Calculated properties

Crystal  Symmetry  Method  Remark  Result
Zr$_{4}$Pt$_{4}$SnGeSi$_{2}$  #6  r2SCAN+rVV10  -  unit cell volume 235.6 Å³; number of formula units Z 1
Al$_{2}$O$_{3}$  #55  r²SCAN  -  unit cell volume (Z = 4) 240.8 Å³; volume per atom 12.04 Å³
Sb$_{2}$Te$_{3}$  #166  LDA  -  unit cell volume (hexagonal axes, 15 atoms) 470.7 Å³; volume per atom 31.38 Å³
Cu5AuZn6  Cmmm  r²SCAN  -  cell volume (24 atoms) 312.5 Å³
Rb$_{2}$FeF$_{4}$  #139  HSE06  -  cell volume (Z = 2) 247.8 Å³
Ti$_{3}$VC$_{2}$Si$_{2}$  #6  HSEsol+SOC  -  cell volume (8 atoms) 97.14 Å³
MnFe3Ni2  C2/m  MEAM (force field)  -  volume of the unit cell 280.8 Å³; number of formula units Z 4
ordered MoTe$_{0.25}$S$_{1.75}$  #160  r2SCAN+rVV10  -  volume of the unit cell (hexagonal axes, 36 atoms) 692.0 Å³
SnWO5  I4mm  PET-MAD-S 1.6 (machine-learned potential)  -  conventional cell volume 258.0 Å³; number of formula units Z 2
La$_{2}$AuZn  #6  vdW-DF3-opt2  -  cell volume 107.0 Å³; number of atoms in the cell 4
VMoS$_{2}$Te$_{2}$  #160  r2SCAN+D3(BJ)  -  volume of the conventional unit cell (hexagonal axes) 386.3 Å³; number of formula units Z 3
InGa$_{2}$Al$_{3}$P$_{6}$  #156  PBEsol  -  unit cell volume 253.4 Å³; number of atoms in the cell 12
CaGe$_{2}$O$_{3}$  #62  HSE06+D3  -  unit cell volume 371.8 Å³; number of atoms in the cell 24
Sc$_{2}$NiVO$_{6}$  #146  PBEsol  doubtful  unit cell volume (hexagonal axes) 312.6 Å³; number of atoms in the cell 30
YLuAl2O6  R3  MACE-MPA-0 (machine-learned potential)  -  unit cell volume (hexagonal axes) 307.6 Å³; number of formula units Z 3; volume per atom 10.25 Å³
Ni$_{3}$MnO$_{6}$  #146  HSE06  -  cell volume V (hexagonal axes) 276.0 Å³; number of atoms in the cell 30
gamma-CuBr  -  PBE  -  unit cell volume (Z = 4) 189.4 Å³
CuMg2InSe4  I-42m  r²SCAN  -  unit cell volume 407.0 Å³; number of formula units Z 2
HfSi$_{4}$C$_{5}$  #160  PBE  -  unit cell volume (hexagonal axes, Z = 3) 346.2 Å³
InGaSe$_{2}$Te  #160  PBE+D3(BJ)  -  volume of the unit cell (hexagonal axes) 369.0 Å³; number of atoms in the cell 15; volume per atom 24.60 Å³
NaLuCo$_{4}$O$_{8}$  #216  CHGNet 0.3.0 (machine-learned potential)  -  unit cell volume (Z = 4) 603.1 Å³
Nb$_{2}$Co  #140  HSE06  -  unit cell volume 182.1 Å³; number of atoms in the cell 12; volume per atom 15.17 Å³
Ho$_{2}$PtGe$_{6}$  #64  r²SCAN  -  unit-cell volume (Z = 8) 1408 Å³; volume per atom 19.56 Å³
InZr4TiN4  Cm  PBEsol  -  volume of the conventional unit cell 279.3 Å³; number of atoms in the cell 20
La$_{3}$YSc$_{2}$O$_{9}$  #156  r²SCAN  -  unit cell volume (Z = 1) 212.6 Å³
Cs$_{2}$AuIF$_{8}$  #71  r²SCAN  -  unit cell volume (24 atoms) 470.9 Å³
YTe3  Cmcm  r²SCAN  -  unit cell volume 494.6 Å³; number of formula units Z 4
Sc$_{3}$NbCo$_{4}$  #123  SevenNet-0 (machine-learned potential)  -  volume of the unit cell 120.5 Å³; number of formula units Z 1
Cr2MoCN2  Amm2  PBEsol  -  volume of the unit cell (Z = 2) 103.4 Å³; volume per atom 8.614 Å³
La8Co2N  C2/m  r²SCAN  -  unit cell volume (22 atoms) 649.9 Å³
TaV$_{2}$MoO$_{6}$  #146  HSE06  doubtful  volume of the unit cell (hexagonal axes, 30 atoms) 334.6 Å³
EuCr$_{4}$Al$_{8}$  #139  PBE+U  -  volume of the conventional unit cell (26 atoms) 413.7 Å³; volume per atom 15.91 Å³